Computed values

Within DFT-HSE06, ceria (CeO2) [Fm-3m] is found to have a lowest optical phonon at the zone centre (negative if imaginary) of 270.2 cm⁻¹. YCo2SnC [Cmcm] was studied in DFT-r2SCAN, where its field gradient Vzz (Y) equals 3.26 ×10²¹ V/m², its field gradient's asymmetry (Y) equals 0.96, its field gradient Vzz (Co) equals 5.71 ×10²¹ V/m², its field gradient's asymmetry (Co) equals 0.30, its quadrupole coupling size (Co) equals 58.0 MHz and its highest NQR line (Co) equals 12.3 MHz. The (101) surface of LiSrN [P42/mmc] (ending in half a plane of Li over Sr, from the bulk band edges) was studied in DFT-HSE06, where its surface ionization energy equals 2.27 eV. Sr3YCoO6 [R-3c] was studied in r2SCAN+U, where its isochoric specific heat at 298 K equals 0.444 J/(g K).